First-principles data

At the r²SCAN+rVV10 level, bismuth selenoiodide (BiSeI) (Pnma) shows a unit cell volume (12 atoms) of 396.2 Å³.
According to rev-vdW-DF2, AsS2 (P-3m1) has a volume of the unit cell of 60.75 Å³ and a number of formula units Z of 1.
At the HSE06+D3(BJ) level, Ca2CdIBr5 (Cm) shows a volume of the unit cell of 561.8 Å³ and a number of atoms in the cell of 18.
According to PBE+D3(BJ), TlGaSSe (P3m1) has a volume of the unit cell (8 atoms) of 206.4 Å³.
According to HSE06+D3, Bi3SbSeTe5 (R3m) has a conventional cell volume (hexagonal axes) of 988.0 Å³, a number of formula units Z of 3 and a volume per atom of 32.93 Å³.
At the r²SCAN level, MnNi5 intermetallic (P4/mmm) shows a volume of the conventional unit cell (6 atoms) of 65.64 Å³.
According to r²SCAN+rVV10, lutetium platinum silicide (LuPt2Si2) (I4/mmm) has a unit cell volume of 165.5 Å³ and a number of formula units Z of 2.
At the PET-OMat-S (machine-learned potential) level, Hf4MoSi3C8 (P3m1) shows a volume of the unit cell of 217.6 Å³, a number of formula units Z of 1 and a volume per atom of 13.60 Å³.